PBEsol+DMFT gives TiHf3P4 (P3m1, #156) an electronic heat capacity coefficient γ of 5.408 mJ/(mol K²). r²SCAN predicts that Rh2Zr2La (I4/mmm, #139) has an energy above hull of 52 meV/atom, a cohesive energy of 5.91 eV/atom, a states at Fermi level of 0.65 per eV per atom, an unenhanced Sommerfeld coefficient of 7.65 mJ/(mol K²) and a density of 7.72 g/cm³. r²SCAN gives Pu2ThC2 (R-3m, #166) an energy above hull of 10 meV/atom, a cohesive energy of 5.79 eV/atom, a states at Fermi level of 1.34 per eV per atom, an unenhanced Sommerfeld coefficient of 15.75 mJ/(mol K²), a density of 11.36 g/cm³ and a formation energy with spin-orbit coupling of -0.278 eV/atom. PBEsol+DMFT at 600 K with a fixed double counting gives Co2NbB4 (Immm, #71) a magnetic ions' share of the states at the poorer edge of the gap by DMFT, taken as 0 if there is no gap or a wide band sets it of 0.00 % and an electronic heat capacity coefficient by DMFT of 6.02 mJ/(mol K²). r²SCAN predicts that AuRu3La6 (P21/m, #11) has an energy above hull of 34 meV/atom, a cohesive energy of 4.98 eV/atom, a states at Fermi level of 0.64 per eV per atom, an unenhanced Sommerfeld coefficient of 15.1 mJ/(mol K²), a density of 7.68 g/cm³ and a formation energy with spin-orbit coupling of -0.389 eV/atom. r²SCAN predicts that Pb-substituted Ag3Sn (3 of 6 Sn sites) has a volume change on forming from the elements of -4.30 %, a heat of formation of 0.0264 eV/atom and an energy above competing phases of 0.033 eV/atom. r2SCAN+rVV10 gives UCu2Tl2Te4 (C2/m, #12) an energy above hull of 7 meV/atom, a cohesive energy of 3.73 eV/atom, a states at Fermi level of 0.26 per eV per atom, an unenhanced Sommerfeld coefficient of 5.58 mJ/(mol K²), a density of 8.15 g/cm³ and a formation energy with spin-orbit coupling of -0.472 eV/atom. PBEsol+DMFT predicts that AuPdRhZr (Pmmm, #47) (-1.6% [010] uniaxial strain) has an electronic heat capacity coefficient γ of 1.312 mJ/(mol K²). r²SCAN gives Ag2Mg4Ca (P42/mnm, #136) an energy above hull of 8 meV/atom, a cohesive energy of 2.28 eV/atom, a states at Fermi level of 0.39 per eV per atom, an unenhanced Sommerfeld coefficient of 6.44 mJ/(mol K²) and a density of 3.69 g/cm³. PBEsol+DMFT predicts that Cu5Ni6Ir (Immm, #71) has an electronic heat capacity coefficient γ of 71.34 mJ/(mol K²). PBEsol+DMFT gives vanadium disulfide (VS2) (P63/mmc, #194) an electronic heat capacity coefficient γ of 11.160 mJ/(mol K²). PET-OMAD-S (machine-learned potential) predicts that AlRh2Mg (P4/mmm, #123) has an entropy at 298.15 K of 105.28 J/(mol K). r²SCAN gives Mg4Y3Sr (P4/mmm, #123) an energy above hull of 48 meV/atom, a cohesive energy of 2.68 eV/atom, a states at Fermi level of 0.88 per eV per atom, an unenhanced Sommerfeld coefficient of 16.72 mJ/(mol K²) and a density of 3.16 g/cm³. PBEsol+DMFT gives FeZr2 (I4/mmm, #139) an electronic heat capacity coefficient γ of 17.427 mJ/(mol K²). r²SCAN predicts that AcSrK2O4 (P2/m, #10) has an energy above hull of 70 meV/atom, a cohesive energy of 4.65 eV/atom, a states at Fermi level of 0.47 per eV per atom, an unenhanced Sommerfeld coefficient of 8.80 mJ/(mol K²), a density of 4.94 g/cm³ and a formation energy with spin-orbit coupling of -2.373 eV/atom. r²SCAN gives CuLa2S4 (P21/m, #11) an energy above hull of 19 meV/atom, a cohesive energy of 5.25 eV/atom, a states at Fermi level of 0.09 per eV per atom, an unenhanced Sommerfeld coefficient of 1.47 mJ/(mol K²) and a density of 5.05 g/cm³.